compound & symmetry & theory & conventional cell volume [Å³] & number of atoms in the cell \\
\hline
Sn$_3$Nb$_2$Ti$_4$C$_3$ & C2/c & r2SCAN & 727.2 & 48 \\